Compound & Space group & Functional & Result \\
\hline
Sc6As5Te & C2/m & DFT-r2SCAN & 3d orbital population per Sc atom (occupied states) 1.8; 4s orbital population per As atom (occupied states) 1.6; centroid of the occupied As 4s PDOS (E$_{F}$ = 0) -11.17 eV; 4p orbital population per As atom (occupied states) 4.1; centroid of the occupied As 4p PDOS (E$_{F}$ = 0) -3.08 eV; 5s orbital population per Te atom (occupied states) 1.7 \\
Sr2TlTaO6 & C2/m & DFT-PBEsol & lowest ω$_{opt}$(Γ) (< 0 if imaginary) 60.64 cm-1; ⟨ε$_{∞}$⟩ 5.227; orientationally averaged refractive index in the long-wavelength limit 2.286 \\
zinc selenide (110) covered by molybdenum diphosphide (111) & - & r²SCAN+rVV10 & d$_{min}$ (film–substrate) 2.37 Å; interfacial dipole shift -0.00256 eV \\
Cd$_{2}$Zn$_{2}$SeS$_{3}$ & C2, monoclinic & DFT-HSE06 & calculated minimum direct band gap 2.41 eV \\